Computed values

We ran DFT-r2SCAN on migration of the Be_{Ga}–V_{Ga} pair in GaAs (4- charge state) (remark: The guest and the vacancy have formal charges of one sign, so they may repel, and be kept together only by the definition; this method missed its lab check) and found that its migration barrier (in all three dimensions) is 2.07 eV. When interstitial cobalt (Co_{i}) diffusion in bixbyite In2O3 (3+ charge state) is calculated with RPA+ on HSE06's orbitals (remark: At the highest saddle the closed shell isn't the lowest electronic state; If the spin changes on the way, to 2 unpaired electrons, the barrier in r2SCAN in the smaller cell could be as low as 1.27 eV; If the spin changes on the way, to 4 unpaired electrons, the barrier in r2SCAN could be as low as 1.04 eV; If the spin changes on the way, to 4 unpaired electrons, the barrier in HSE06 could be as low as 0.83 eV; this method missed its lab check), the migration barrier (in all three dimensions) is 1.91 eV. We ran DFT-r2SCAN on Cu migration by the interstitial mechanism in La2O3 (hexagonal, charge +1) (remark: this method missed its lab check) and found that its migration barrier (within the (0 0 1) plane) is 0.29 eV. When V_{O} migration in orthorhombic ZrCaO3 (ion charge: -2, path: the easiest) is calculated with r2SCAN on a learned potential's paths, the migration barrier is 0.55 eV. When interstitial bromine (Br_{i}) diffusion in bulk 2H-WS2 (P6_3/mmc) (1+ charge state) is calculated with DFT-HSE06, the migration barrier (within the (0 0 1) plane) is 0.27 eV. When S migration by the interstitial mechanism in Al2O3 (corundum, charge -2) is calculated with RPA+ on r2SCAN's orbitals (remark: this method missed its lab check), the migration barrier (in all three dimensions) is 2.36 eV. We ran DFT-r2SCAN on interstitial manganese (Mn_{i}) diffusion in CdTe (2+ charge state, unpaired electrons: 5) (remark: The lowest form's or the saddle's largest moves, in the smaller cell and then in HSE06, add up to over 0.8 Å, so HSE06's value is less sure) and found that its migration barrier (in all three dimensions) is 0.60 eV. When V_{I} migration in CsCl-type CsI (1+ charge state) is calculated with DFT-r2SCAN (remark: not checked against measurements), the migration barrier (one hop, over the shortest distance, 4.62 Å) is 0.33 eV. When migration of the Sn_{Mo}–V_{Mo} pair in Mo is calculated with DFT-r2SCAN, the migration barrier (in all three dimensions) is 1.83 eV, the top of the highest hop in which the guest moves is 0.60 eV, the activation energy of diffusion is 4.20 eV, the vacancy formation energy is 3.07 eV and the solute-vacancy binding energy (positive if they attract) is 0.70 eV. When interstitial manganese (Mn_{i}) diffusion in ZnSe (2+ charge state, unpaired electrons: 5) is calculated with DFT-r2SCAN, the migration barrier (in all three dimensions) is 0.69 eV. We ran DFT-HSE06 on interstitial germanium (Ge_{i}) diffusion in hexagonal BN (P6_3/mmc) (2+ charge state) and found that its migration barrier (within the (0 0 1) plane) is 0.55 eV. When interstitial cobalt (Co_{i}) diffusion in ordered ferroelectric ZrHfO4 (neutral charge state, unpaired electrons: 1) is calculated with RPA+ on HSE06's orbitals (remark: this method missed its lab check), the migration barrier (along [1 0 0]) is 1.58 eV. When V_{O} migration in monoclinic HfO2 (2+ charge state) is calculated with DFT-r2SCAN (remark: not checked against measurements), the migration barrier (one hop, over the second shortest distance, 2.57 Å) is 0.96 eV. When interstitial aluminum (Al_{i}) diffusion in zircon-type HfSiO4 (3+ charge state) is calculated with DFT-HSE06 (remark: this method missed its lab check), the migration barrier (along [0 0 1]) is 0.56 eV. When N migration by the vacancy mechanism in SnO2 (rutile, on O's site, paired with a vacancy of O, charge +1) is calculated with RPA+ on r2SCAN's orbitals (remark: this method missed its lab check), the migration barrier (along [0 0 1]) is 1.96 eV. We ran r2SCAN+rVV10 on a learned potential's paths on V_{S} migration in CdI2-type HfS2 (ion charge: -2, path: the easiest) and found that its migration barrier is 1.74 eV.